Compound & Symmetry & Method & E$_{BP}$ − E$_{VBM}$ [eV] \\
\hline
Tl$_2$Hg$_4$Zn$_3$Sn$_3$O$_{16}$ & P2 & an estimate of the branch point (r²SCAN) & 2.08 \\